DFT results

Task: estimate the HSE result for ordered Cd0.2Zn0.8S0.4Te0.6 [R3m] (-0.8% biaxial strain parallel to (10-10)).
Answer: relative change in the (10-10) interplanar spacing 0.666 %

Task: estimate the r²SCAN result for ordered AlP0.6Sb0.4 [R3m] (-3% biaxial strain parallel to (10-10)).
Answer: relative change in the (10-10) interplanar spacing 2.049 %

Q: What does HSE give for LuCuO2 [R-3m] (+2% biaxial strain in the (10-10) plane)?
A: The relative change in the (10-10) interplanar spacing is -1.511 %.